Computed values

| compound | symmetry | functional | result |
|---|---|---|---|
| tetragonal HfTeH2 | #107 | r2SCAN meta-GGA | volume of the conventional unit cell 118.7 Å³; number of formula units Z 2; volume per atom 14.84 Å³ |
| rhombohedral Na4RaP2 | #166 | r2SCAN meta-GGA | unit cell volume (hexagonal axes, Z = 3) 551.5 Å³ |
| HfZr3O8 | P1 | DFT (PBEsol) | unit cell volume 134.0 Å³; number of atoms in the cell 12; volume per atom 11.17 Å³ |
| tetragonal RbAlTe2 | #140 | DFT (PBE) | unit cell volume (Z = 4) 573.8 Å³; volume per atom 35.86 Å³ |
| SO2 | Aea2 | PET-OMAD-S+D3(BJ) (machine-learned potential) | cell volume V 203.3 Å³; number of formula units Z 4 |
| monoclinic cesium tetrachloroferrate(III) (CsFeCl4) | #14 | r2SCAN+U+rVV10 | unit-cell volume (12 atoms) 332.5 Å³; volume per atom 27.71 Å³ |
| trigonal Ge4S7Se | #156 | PBE+D3(BJ) | cell volume (12 atoms) 236.5 Å³ |
| orthorhombic Hf2ZrSiO8 | #38 | PET-OMAD-S+D3(BJ) (machine-learned potential) | unit cell volume 248.8 Å³; number of formula units Z 2; volume per atom 10.37 Å³ |
| Sr2PtTeO6 | I4/m | PET-MAD-S 1.6 (machine-learned potential) | volume of the conventional unit cell (Z = 2) 270.3 Å³ |
| wurtzite cadmium telluride | - | DFT (PBE) | unit cell volume 146.5 Å³; number of atoms in the cell 4 |
| cubic BaLaNi2S6 | #225 | r2SCAN meta-GGA | unit cell volume (Z = 4) 775.2 Å³ |
| monoclinic Mg8Rh2Ir | #12 | r2SCAN meta-GGA | cell volume (22 atoms) 377.1 Å³ |